Computed values

According to DFT (PBEsol), CuAu-I ordered InGaAs2 [No. 115] has a volume of the conventional unit cell of 101.6 Å³ and a number of atoms in the cell of 4.

According to r2SCAN meta-GGA, Sr3Zn2P4 [C2/m] has a volume of the conventional unit cell of 412.0 Å³ and a number of formula units Z of 2.